With r²SCAN, we obtain for TiP$_2$O$_7$ (P2$_1$) a P–O nearest-neighbor distance of 1.51 Å and a Ti–O nearest-neighbor distance of 1.91 Å. With r²SCAN, we obtain for ZnCu$_2$SiSeS$_3$ (Cm) a Si–S nearest-neighbor distance of 2.15 Å, a Cu–S nearest-neighbor distance of 2.28 Å, a Si–Se nearest-neighbor distance of 2.29 Å and a Zn–S nearest-neighbor distance of 2.35 Å. Calculations on ferroelectric orthorhombic ZrO$_2$ with r²SCAN yield a Zr–O nearest-neighbor distance of 2.04 Å. Calculations on Ga$_3$Ni$_4$MgY$_2$ (P-4m2) with r²SCAN yield a Ni–Ga nearest-neighbor distance of 2.37 Å, a Mg–Ni nearest-neighbor distance of 2.52 Å and an Y–Ni nearest-neighbor distance of 3.04 Å. Calculations on Pu$_2$CuLiO$_8$ (Cmmm) with r²SCAN yield a Pu–O nearest-neighbor distance of 1.84 Å, a Cu–O nearest-neighbor distance of 1.88 Å and a Li–O nearest-neighbor distance of 1.94 Å. Calculations on V$_2$NiSe$_4$ (P-3m1) with r²SCAN+rVV10 yield a V–Se nearest-neighbor distance of 2.49 Å and a Ni–Se nearest-neighbor distance of 2.50 Å. With r²SCAN+rVV10, we obtain for C$_5$H$_4$O$_2$N$_2$ (P2$_1$) a H–O nearest-neighbor distance of 1.04 Å, a C–H nearest-neighbor distance of 1.08 Å, a C–O nearest-neighbor distance of 1.22 Å and a C–N nearest-neighbor distance of 1.33 Å. With r²SCAN, we obtain for PdCuAu4 (C2/m) a Cu–Au nearest-neighbor distance of 2.74 Å and a Pd–Au nearest-neighbor distance of 2.74 Å. With r²SCAN, we obtain for Sc$_8$PTe$_3$Se$_3$ (R-3m) a Sc–P nearest-neighbor distance of 2.55 Å, a Sc–Se nearest-neighbor distance of 2.66 Å and a Sc–Te nearest-neighbor distance of 2.93 Å. With r²SCAN, we obtain for Sc$_2$BiSbO$_8$ (Cmmm) a Sb–O nearest-neighbor distance of 1.96 Å, a Bi–O nearest-neighbor distance of 2.04 Å and a Sc–O nearest-neighbor distance of 2.08 Å. Calculations on MoAg$_2$Te$_4$O$_{12}$ (C2/c) with r²SCAN yield a Mo–O nearest-neighbor distance of 1.74 Å, a Te–O nearest-neighbor distance of 1.85 Å and an Ag–O nearest-neighbor distance of 2.40 Å. Calculations on Ta2Mn2Ir2GaAl (P-4m2) with r²SCAN yield an Ir–Al nearest-neighbor distance of 2.62 Å, a Ta–Ir nearest-neighbor distance of 2.62 Å, a Mn–Ga nearest-neighbor distance of 2.63 Å and a Ta–Mn nearest-neighbor distance of 2.63 Å. With r²SCAN, we obtain for Sr2Ni4InAs3 (P-4m2) a Ni–As nearest-neighbor distance of 2.39 Å, a Ni–In nearest-neighbor distance of 2.53 Å and a Sr–Ni nearest-neighbor distance of 3.18 Å. With r²SCAN, we obtain for MgSrBaTeO$_6$ (F-43m) a Te–O nearest-neighbor distance of 1.93 Å, a Mg–O nearest-neighbor distance of 2.09 Å, a Ba–O nearest-neighbor distance of 2.84 Å and a Sr–O nearest-neighbor distance of 2.84 Å. With r²SCAN+rVV10, we obtain for CuLaRbSe$_3$ (Cmcm) a Cu–Se nearest-neighbor distance of 2.41 Å, a La–Se nearest-neighbor distance of 2.96 Å and a Rb–Se nearest-neighbor distance of 3.48 Å. With r²SCAN+rVV10, we obtain for Cd$_2$O$_3$H$_2$ (P-3m1) an O–H nearest-neighbor distance of 0.96 Å and a Cd–O nearest-neighbor distance of 2.28 Å. With r²SCAN, we obtain for Os$_2$KRbO$_8$ (I-4m2) an Os–O nearest-neighbor distance of 1.74 Å, a K–O nearest-neighbor distance of 2.76 Å and a Rb–O nearest-neighbor distance of 2.81 Å. Calculations on Al$_4$Pd$_2$Hf$_3$ (C2/m) with r²SCAN yield a Pd–Al nearest-neighbor distance of 2.51 Å, a Hf–Pd nearest-neighbor distance of 2.81 Å and a Hf–Al nearest-neighbor distance of 2.87 Å. With r²SCAN+rVV10, we obtain for BiLa$_6$P$_2$S$_3$ (C2/m) a La–S nearest-neighbor distance of 2.92 Å, a La–P nearest-neighbor distance of 2.97 Å and a La–Bi nearest-neighbor distance of 3.15 Å. With r²SCAN+rVV10, we obtain for C$_{18}$H$_{14}$N$_2$O$_3$ (P-1) a H–N nearest-neighbor distance of 1.02 Å, a C–H nearest-neighbor distance of 1.08 Å, a C–O nearest-neighbor distance of 1.23 Å, a C–N nearest-neighbor distance of 1.28 Å and a d$_{NN}$(C–C) of 1.36 Å. With r²SCAN, we obtain for InY$_2$La (P4/mmm) an Y–In nearest-neighbor distance of 3.26 Å and a La–Y nearest-neighbor distance of 3.67 Å. With r²SCAN, we obtain for Cu2Si (I41/amd) a d$_{NN}$(Cu–Cu) of 2.53 Å and a Cu–Si nearest-neighbor distance of 2.53 Å. With r²SCAN+U+rVV10, we obtain for TiNa$_6$I$_8$ (R-3m) a Ti–I nearest-neighbor distance of 2.99 Å and a Na–I nearest-neighbor distance of 3.17 Å. Calculations on YLaNa$_2$Te$_4$ (P2/m) with r²SCAN+rVV10 yield an Y–Te nearest-neighbor distance of 3.10 Å, a Na–Te nearest-neighbor distance of 3.19 Å and a La–Te nearest-neighbor distance of 3.20 Å. Calculations on Fe$_2$RbCl$_6$ (C2) with r²SCAN+U+rVV10 yield a Fe–Cl nearest-neighbor distance of 2.17 Å and a Rb–Cl nearest-neighbor distance of 3.21 Å. With r²SCAN, we obtain for Ag3GaAl3 (P63/m) an Ag–Al nearest-neighbor distance of 2.75 Å and an Ag–Ga nearest-neighbor distance of 2.80 Å. Calculations on AlZn$_3$Pt$_4$Sr$_2$ (P-4m2) with r²SCAN yield a Pt–Al nearest-neighbor distance of 2.53 Å, a Pt–Zn nearest-neighbor distance of 2.53 Å and a Sr–Zn nearest-neighbor distance of 3.25 Å. With r²SCAN+rVV10, we obtain for AuLiCl$_4$ (C2/c) an Au–Cl nearest-neighbor distance of 2.31 Å and a Li–Cl nearest-neighbor distance of 2.51 Å. Calculations on Cs2AgCaF6 (P4/mmm) with r²SCAN yield an Ag–F nearest-neighbor distance of 2.17 Å, a Ca–F nearest-neighbor distance of 2.25 Å and a Cs–F nearest-neighbor distance of 3.11 Å. With r²SCAN+U, we obtain for PuCd$_2$NaO$_6$ (R3) a Pu–O nearest-neighbor distance of 2.00 Å, a Cd–O nearest-neighbor distance of 2.22 Å and a Na–O nearest-neighbor distance of 2.28 Å. Calculations on Sn$_3$In$_2$Ba (P6/mmm) with r²SCAN yield an In–Sn nearest-neighbor distance of 3.19 Å and a Ba–In nearest-neighbor distance of 3.75 Å. Calculations on RbNa7Co2O6 (C2/m) with r²SCAN yield a Co–O nearest-neighbor distance of 1.81 Å, a Na–O nearest-neighbor distance of 2.23 Å and a Rb–Na nearest-neighbor distance of 3.09 Å.